Simulation summary

BaPtSn (C2/m) was studied in DFT (r2SCAN), where its E_above_hull equals 62 meV atom⁻¹, its cohesive energy E_c equals 4.56 eV/atom, its D(E_F) equals 0.44 per eV per atom, its band-structure Sommerfeld coefficient γ_band equals 3.09 mJ/(mol K²), its ρ equals 8.51 g cm⁻³ and its formation energy per atom including spin-orbit coupling equals -0.875 eV/atom. Within r2SCAN+U, BiNiO3 (R3) is found to have an E_above_hull of 75 meV atom⁻¹, a D(E_F) of 0.15 per eV per atom, a band-structure Sommerfeld coefficient γ_band of 1.80 mJ/(mol K²), a ρ of 9.05 g cm⁻³ and a formation energy per atom including spin-orbit coupling of -1.043 eV/atom. Within DFT (r2SCAN), Ti4MnRh5 (P4/mmm) is found to have an E_above_hull of 25 meV atom⁻¹, a cohesive energy E_c of 5.68 eV/atom, a D(E_F) of 0.86 per eV per atom, a band-structure Sommerfeld coefficient γ_band of 20.2 mJ/(mol K²) and a ρ of 8.63 g cm⁻³. BaBiSb (P21/m) was studied in r2SCAN+rVV10, where its E_above_hull equals 0.0 meV atom⁻¹, its cohesive energy E_c equals 3.39 eV/atom, its D(E_F) equals 0.12 per eV per atom, its band-structure Sommerfeld coefficient γ_band equals 0.84 mJ/(mol K²), its ρ equals 7.14 g cm⁻³ and its formation energy per atom including spin-orbit coupling equals -0.874 eV/atom. Within DFT (r2SCAN), Mg2Au3Zn4 (C2/m) is found to have an E_above_hull of 62 meV atom⁻¹, a cohesive energy E_c of 2.47 eV/atom, a D(E_F) of 0.20 per eV per atom, a band-structure Sommerfeld coefficient γ_band of 4.32 mJ/(mol K²), a ρ of 10.46 g cm⁻³ and a formation energy per atom including spin-orbit coupling of -0.310 eV/atom. SrLaAu2Ge2 (Imm2) was studied in DFT (r2SCAN), where its E_above_hull equals 19 meV atom⁻¹, its cohesive energy E_c equals 4.23 eV/atom, its D(E_F) equals 0.51 per eV per atom, its band-structure Sommerfeld coefficient γ_band equals 7.20 mJ/(mol K²), its ρ equals 8.62 g cm⁻³ and its formation energy per atom including spin-orbit coupling equals -0.865 eV/atom. AgAu7In2Sn2 (I4/mmm) was studied in DFT (r2SCAN), where its E_above_hull equals 75 meV atom⁻¹, its cohesive energy E_c equals 3.27 eV/atom, its D(E_F) equals 0.35 per eV per atom, its band-structure Sommerfeld coefficient γ_band equals 9.8 mJ/(mol K²), its ρ equals 12.04 g cm⁻³ and its formation energy per atom including spin-orbit coupling equals -0.094 eV/atom. Within DFT (r2SCAN), Ti2FePt (P4/mmm) is found to have an E_above_hull of 40 meV atom⁻¹, a cohesive energy E_c of 5.53 eV/atom, a D(E_F) of 0.56 per eV per atom, a band-structure Sommerfeld coefficient γ_band of 5.28 mJ/(mol K²), a ρ of 9.84 g cm⁻³ and a formation energy per atom including spin-orbit coupling of -0.595 eV/atom. Within DFT (r2SCAN), Mg2ZnInGa (P2_1/m) is found to have an E_above_hull of 65 meV atom⁻¹, a cohesive energy E_c of 2.12 eV/atom, a D(E_F) of 0.31 per eV per atom, a band-structure Sommerfeld coefficient γ_band of 3.65 mJ/(mol K²) and a ρ of 4.82 g cm⁻³. ZrTiSi2 (Pmn2_1) was studied in DFT (r2SCAN), where its E_above_hull equals 20 meV atom⁻¹, its cohesive energy E_c equals 5.80 eV/atom, its D(E_F) equals 0.24 per eV per atom, its band-structure Sommerfeld coefficient γ_band equals 2.28 mJ/(mol K²) and its ρ equals 5.00 g cm⁻³. Within DFT (r2SCAN), EuNH (Pnma) is found to have an E_above_hull of 0.0 meV atom⁻¹, a cohesive energy E_c of 3.96 eV/atom, a D(E_F) of 0.29 per eV per atom, a band-structure Sommerfeld coefficient γ_band of 2.07 mJ/(mol K²) and a ρ of 7.23 g cm⁻³. CoPdSn4 (P4/mmm) was studied in DFT (r2SCAN), where its E_above_hull equals 29 meV atom⁻¹, its cohesive energy E_c equals 3.79 eV/atom, its D(E_F) equals 0.39 per eV per atom, its band-structure Sommerfeld coefficient γ_band equals 5.46 mJ/(mol K²) and its ρ equals 8.46 g cm⁻³. YMg5 (P6/mmm) was studied in DFT (r2SCAN), where its E_above_hull equals 67 meV atom⁻¹, its cohesive energy E_c equals 2.11 eV/atom, its D(E_F) equals 0.52 per eV per atom, its band-structure Sommerfeld coefficient γ_band equals 7.38 mJ/(mol K²) and its ρ equals 2.33 g cm⁻³. Within DFT (r2SCAN), Pd2P (Fm-3m) is found to have an E_above_hull of 73 meV atom⁻¹, a cohesive energy E_c of 4.30 eV/atom, a D(E_F) of 0.62 per eV per atom, a band-structure Sommerfeld coefficient γ_band of 4.38 mJ/(mol K²) and a ρ of 8.79 g cm⁻³. Pd4AuAs (C2/m) was studied in DFT (r2SCAN), where its E_above_hull equals 39 meV atom⁻¹, its cohesive energy E_c equals 4.03 eV/atom, its D(E_F) equals 0.38 per eV per atom, its band-structure Sommerfeld coefficient γ_band equals 5.40 mJ/(mol K²), its ρ equals 12.32 g cm⁻³ and its formation energy per atom including spin-orbit coupling equals -0.242 eV/atom. Within DFT (r2SCAN), TiNi15Al4 (P4/mmm) is found to have an E_above_hull of 0.0 meV atom⁻¹, a cohesive energy E_c of 4.88 eV/atom, a D(E_F) of 0.57 per eV per atom, a band-structure Sommerfeld coefficient γ_band of 26.6 mJ/(mol K²) and a ρ of 7.79 g cm⁻³. Pd4AgSe (P2_1/m) was studied in DFT (r2SCAN), where its E_above_hull equals 47 meV atom⁻¹, its cohesive energy E_c equals 3.75 eV/atom, its D(E_F) equals 0.72 per eV per atom, its band-structure Sommerfeld coefficient γ_band equals 10.14 mJ/(mol K²) and its ρ equals 10.16 g cm⁻³. Within DFT (r2SCAN), Rh8Pt3 (C2/m) is found to have an E_above_hull of 0.0 meV atom⁻¹, a cohesive energy E_c of 5.53 eV/atom, a D(E_F) of 1.37 per eV per atom, a band-structure Sommerfeld coefficient γ_band of 35.5 mJ/(mol K²), a ρ of 15.04 g cm⁻³ and a formation energy per atom including spin-orbit coupling of -0.030 eV/atom. Within DFT (r2SCAN), YFeRuP2 (I-4m2) is found to have an E_above_hull of 67 meV atom⁻¹, a cohesive energy E_c of 5.34 eV/atom, a D(E_F) of 0.42 per eV per atom, a band-structure Sommerfeld coefficient γ_band of 5.00 mJ/(mol K²) and a ρ of 6.95 g cm⁻³. Within DFT (r2SCAN), La3MnIn3Ge2 (P-62m) is found to have an E_above_hull of 24 meV atom⁻¹, a cohesive energy E_c of 4.04 eV/atom, a D(E_F) of 0.35 per eV per atom, a band-structure Sommerfeld coefficient γ_band of 7.38 mJ/(mol K²) and a ρ of 7.04 g cm⁻³. Within DFT (r2SCAN), La2AuZn16 (R3m) is found to have an E_above_hull of 5 meV atom⁻¹, a cohesive energy E_c of 2.15 eV/atom, a D(E_F) of 0.28 per eV per atom, a band-structure Sommerfeld coefficient γ_band of 12.3 mJ/(mol K²), a ρ of 8.08 g cm⁻³ and a formation energy per atom including spin-orbit coupling of -0.323 eV/atom. Within DFT (r2SCAN), Ba6Pd3Au (P2_1/m) is found to have an E_above_hull of 28 meV atom⁻¹, a cohesive energy E_c of 3.32 eV/atom, a D(E_F) of 0.64 per eV per atom, a band-structure Sommerfeld coefficient γ_band of 15.0 mJ/(mol K²), a ρ of 5.76 g cm⁻³ and a formation energy per atom including spin-orbit coupling of -0.515 eV/atom. Ba4SrBi3O12 (Im-3m) was studied in DFT (r2SCAN), where its E_above_hull equals 35 meV atom⁻¹, its cohesive energy E_c equals 4.66 eV/atom, its D(E_F) equals 0.14 per eV per atom, its band-structure Sommerfeld coefficient γ_band equals 6.8 mJ/(mol K²), its ρ equals 7.27 g cm⁻³ and its formation energy per atom including spin-orbit coupling equals -2.045 eV/atom. Within DFT (r2SCAN), La2Ir4PtGe3 (P-4m2) is found to have an E_above_hull of 71 meV atom⁻¹, a cohesive energy E_c of 6.14 eV/atom, a D(E_F) of 0.54 per eV per atom, a band-structure Sommerfeld coefficient γ_band of 12.7 mJ/(mol K²), a ρ of 12.82 g cm⁻³ and a formation energy per atom including spin-orbit coupling of -0.759 eV/atom. Within DFT (r2SCAN), Co5B2P (I4/mcm) is found to have an E_above_hull of 62 meV atom⁻¹, a cohesive energy E_c of 5.18 eV/atom, a D(E_F) of 0.47 per eV per atom, a band-structure Sommerfeld coefficient γ_band of 8.80 mJ/(mol K²) and a ρ of 7.89 g cm⁻³. Within DFT (r2SCAN), CaCu2In3 (P6/mmm) is found to have an E_above_hull of 117 meV atom⁻¹, a cohesive energy E_c of 3.05 eV/atom, a D(E_F) of 0.27 per eV per atom, a band-structure Sommerfeld coefficient γ_band of 3.84 mJ/(mol K²) and a ρ of 6.70 g cm⁻³. Ca3Au4Zn2 (C2/m) was studied in DFT (r2SCAN), where its E_above_hull equals 2 meV atom⁻¹, its cohesive energy E_c equals 3.25 eV/atom, its D(E_F) equals 0.47 per eV per atom, its band-structure Sommerfeld coefficient γ_band equals 9.99 mJ/(mol K²), its ρ equals 8.76 g cm⁻³ and its formation energy per atom including spin-orbit coupling equals -0.715 eV/atom. CrNi12Sb3 (P4/mmm) was studied in DFT (r2SCAN), where its E_above_hull equals 37 meV atom⁻¹, its cohesive energy E_c equals 4.24 eV/atom, its D(E_F) equals 0.70 per eV per atom, its band-structure Sommerfeld coefficient γ_band equals 26.4 mJ/(mol K²), its ρ equals 9.55 g cm⁻³ and its formation energy per atom including spin-orbit coupling equals -0.056 eV/atom. Within DFT (r2SCAN), Pt2BiTe (P-6m2) is found to have an E_above_hull of 85 meV atom⁻¹, a cohesive energy E_c of 4.22 eV/atom, a D(E_F) of 0.57 per eV per atom, a band-structure Sommerfeld coefficient γ_band of 5.40 mJ/(mol K²), a ρ of 13.42 g cm⁻³ and a formation energy per atom including spin-orbit coupling of -0.153 eV/atom. Y2Ni3Sn5 (Cmc2_1) was studied in DFT (r2SCAN), where its E_above_hull equals 41 meV atom⁻¹, its cohesive energy E_c equals 4.33 eV/atom, its D(E_F) equals 0.37 per eV per atom, its band-structure Sommerfeld coefficient γ_band equals 8.8 mJ/(mol K²), its ρ equals 7.86 g cm⁻³ and its formation energy per atom including spin-orbit coupling equals -0.479 eV/atom. La5NiAg4 (P4/mmm) was studied in DFT (r2SCAN), where its E_above_hull equals 33 meV atom⁻¹, its cohesive energy E_c equals 3.81 eV/atom, its D(E_F) equals 0.87 per eV per atom, its band-structure Sommerfeld coefficient γ_band equals 20.6 mJ/(mol K²) and its ρ equals 7.42 g cm⁻³. Ca2Au3ZnGa4 (P-4m2) was studied in DFT (r2SCAN), where its E_above_hull equals 8 meV atom⁻¹, its cohesive energy E_c equals 3.29 eV/atom, its D(E_F) equals 0.40 per eV per atom, its band-structure Sommerfeld coefficient γ_band equals 9.4 mJ/(mol K²), its ρ equals 8.49 g cm⁻³ and its formation energy per atom including spin-orbit coupling equals -0.584 eV/atom.